Calculated properties

Task: estimate the r2SCAN result for CaCu4Sn2 (I4/mcm).
Answer: ρλ product along the least favorable axis 18.1 ×10⁻¹⁶ Ω m²

Task: estimate the r2SCAN result for AgCl6Fr2In (Fm-3m).
Answer: band gap E_g neglecting spin-orbit coupling (r2SCAN) 1.58 eV

Q: What does r2SCAN give for Nb5RhW4 (P4/mmm)?
A: The plasma energy is 4.96 eV, the Fermi velocity v_F (rms) is 5.19 ×10⁵ m/s, the ρ·λ is 11.9 ×10⁻¹⁶ Ω m², the smallest principal plasma frequency is 4.25 eV, the ħω_p (max) is 5.28 eV and the ρ × λ (best axis) is 10.4 ×10⁻¹⁶ Ω m².

Q: What does PBEsol give for CSi3 (R3m) (under 7.5 GPa pressure)?
A: The N(E) within ~0.2 eV of E_F is 0.234 states/eV per atom, the Fermi-surface average of v_F is 9.000 10⁵ m/s, the direction-averaged ω_p is 6.362 eV, the bare in-plane plasma frequency ω_p,ab is 6.562 eV, the free-carrier plasma energy in the c direction is 5.942 eV and the orientation-averaged ρλ product is 11.71 10⁻¹⁶ Ω m².

Q: What does r2SCAN give for a (011)-oriented NbPt2 surface (Immm) (top layer Pt, then Nb)?
A: The E_vac − E_F is 5.22 eV.

Task: estimate the r2SCAN result for In5IrPd4 (P4/mmm).
Answer: imaginary dielectric function ε_2 (interband only) at 3 eV 9.5 and imaginary dielectric function ε_2 (interband only) at 5 eV 7.7

Task: estimate the r2SCAN result for Zr6RuBi2 (P-62m).
Answer: elastic shear modulus 54.8 GPa, elastic modulus (E) 142 GPa, Poisson ratio (ν) 0.29, calculated density 8.71 g/cc, hydrostatic bulk modulus 112 GPa and Ranganathan–Ostoja-Starzewski anisotropy index 0.19

Q: What does r2SCAN give for Ag2Au8Ge (P4/mmm)?
A: The per-atom electron population of the occupied Ge(4p) states is 3.0 and the band center ε_4p − E_F of occupied Ge states is -4.38 eV.

Q: What does N12 give for As2CrHf (P-3m1) (under biaxial strain of +2% in the (0001) plane)?
A: The total magnetic moment per atom is 0.00 μB per atom.

Task: estimate the r2SCAN result for AgGa3Sr2 (Fmmm).
Answer: plasma energy 3.34 eV, Fermi velocity v_F (rms) 5.15 ×10⁵ m/s, ρ·λ 25.7 ×10⁻¹⁶ Ω m², smallest principal plasma frequency 2.16 eV, ħω_p (max) 3.86 eV and ρ × λ (best axis) 20.7 ×10⁻¹⁶ Ω m²

Task: estimate the r2SCAN result for CdO6Ta2 (Imm2) (with the lattice vectors of ZnTa2O6).
Answer: frequency of the lowest Γ-point optical mode (negative values denote imaginary frequencies) 103.5 cm-1, relative permittivity ε_r (electronic contribution, averaged over directions) 5.117 and n_avg (long-wavelength limit, mean over directions) 2.262

Q: What does r2SCAN give for MoO6Ra2Zn (Fm-3m)?
A: The mean atomic volume is 13.9 Å^3/atom.

Task: estimate the r2SCAN result for La2Ir3Ga5 (Ibam).
Answer: partial DOS of La 5d states at E_F per eV and La atom 0.55, partial DOS of La 4f states at E_F per eV and La atom 0.074, partial DOS of Ir 5d states at E_F per eV and Ir atom 0.40, partial DOS of Ga 4s states at E_F per eV and Ga atom 0.039 and partial DOS of Ga 4p states at E_F per eV and Ga atom 0.32

Q: What does AM05 give for Pt3SnZn2 (P-3m1) (remark: doubtful: it includes the strain energy of another functional's geometry)?
A: The E_form is -0.43 eV/atom.

Task: estimate the r²SCAN+rVV10 result for amorphous Ge48In13Se27Te12 (remark: a learned potential made the glass; its conductivities tend to be high).
Answer: Cahill–Pohl κ_min at 300 K 0.41 W/m-K, Cahill-Pohl minimum thermal conductivity at high temperature 0.42 W/m-K, longitudinal wave velocity 3.21 km/s and transverse speed of sound 1.77 km/s

Task: estimate the r²SCAN shifted to the HSE06 gap result for InLiPdTh (F-43m).
Answer: linear absorption coefficient (direct transitions, 589 nm) 75 per μm and maximum theoretical PV efficiency for a 0.5-micrometer-thick absorber (direct absorption only) 13.0 %

Task: estimate the r2SCAN result for InZn4 (Cmcm).
Answer: color coordinate L* 95, colour parameter a* 0.00, CIELAB yellow-blue coordinate b* -1 and C* 1

Task: estimate the r²SCAN + SOC result for AlF6Sc (Fm-3m).
Answer: spin-splitting strength α in the conduction band 0.00 eV Å

Q: What does strained cells' levels (r²SCAN, without spin-orbit coupling) give for AgP2 (P21/c) (temperature: 600, bands: hse06, carriers: holes, doping: 19)?
A: The valence-band deformation potential is 2.0 eV.

Task: estimate the r2SCAN result for As2Ba2OZn2 (P63/mmc).
Answer: average partial charge on barium by Bader partitioning 1.39 e, average partial charge on zinc by Bader partitioning 0.59 e, average partial charge on arsenic by Bader partitioning -1.29 e and average partial charge on oxygen by Bader partitioning -1.36 e

Task: estimate the r²SCAN+U result for Tl2Co(H2P2O7)2·2H2O (P-1).
Answer: asymptotic Curie temperature -0.44 K

Q: What does r2SCAN give for the (10-10) surface of TiW4C5 (P63/mmc)?
A: The E_vac − E_F is 4.72 eV.

Q: What does r²SCANh give for Cu2O2Sr (I41/amd)?
A: The E_form is -1.55 eV/atom.

Q: What does r²SCAN+rVV10 give for Ba3YMnS6 (R-3c)?
A: The per-atom electron population of the occupied Ba(5p) states is 6.0, the band center ε_5p − E_F of occupied Ba states is -12.68 eV, the per-atom electron population of the occupied Y(4d) states is 1.8, the per-atom electron population of the occupied Mn(3d) states is 5.3, the band center ε_3d − E_F of occupied Mn states is -3.44 eV and the per-atom electron population of the occupied S(3p) states is 5.1.

Q: What does r²SCAN+rVV10 with HSE06 band edges give for interstitial H in La2MgTe5Zn (Cmc21) (at the allowed chemical potentials that minimize its formation energy)?
A: The midgap formation energy is 1.89 eV.

Task: estimate the r2SCAN result for CrCuGeS4 (Imma).
Answer: mean atomic volume 17.5 Å^3/atom

Q: What does r2SCAN give for BaCd2O7Ti2 (Imm2)?
A: The average partial charge on barium by Bader partitioning is 1.62 e, the average partial charge on cadmium by Bader partitioning is 1.28 e, the average partial charge on titanium by Bader partitioning is 2.28 e and the average partial charge on oxygen by Bader partitioning is -1.25 e.

Task: estimate the HSE06 result for Ga2O6SrTi (C2/c).
Answer: theoretical E_g (direct) 5.46 eV and theoretical band gap including spin-orbit coupling 5.34 eV

Task: estimate the WC result for BaO6SrZr2 (Imm2) (remark: doubtful: it includes the strain energy of another functional's geometry).
Answer: E_form -3.38 eV/atom

Q: What does r2SCAN give for MnSi2Y2 (C2/m)?
A: The total magnetic moment per atom is 0.00 μB per atom.

Task: estimate the r²SCAN with HSE06 band edges result for 6H-SiC(000-1) with a CoAl overlayer (remark: this method failed its lab check).
Answer: electron barrier height 0.87 eV and hole barrier height 2.04 eV

Q: What does r²SCAN+U give for GaMn2O6Zn (P1) (600 K)?
A: The lattice thermal conductivity κ_L is 4.3 W/m-K, the monoisotopic lattice thermal conductivity is 4.3 W/m-K, the lattice contribution to the thermal conductivity with 100 nm grains is 3.3 W/m-K, the lattice heat diffusivity is 1.1 mm²/s, the ρc_v is 3.89 MJ/(m³ K) and the specific-heat-weighted anharmonic phonon linewidth in percent of frequency is 4.1.